Simulation summary

| Crystal | Space group | Theory | Remark | Total spin moment per formula unit [μB] |
|---|---|---|---|---|
| Pt₃Zr₂KAs₃ | P3m1, trigonal | r2SCAN | - | 0.00 |
| V3MoRh4 | Pmma | r2SCAN | - | 0.00 |
| Ti₃Y₂O₉ | P2₁/m, monoclinic | r2SCAN | - | 0.00 |
| Al₅MnF₁₈ | P1̄, triclinic | r2SCAN0 | the magnetic order is undecided | 4.00 |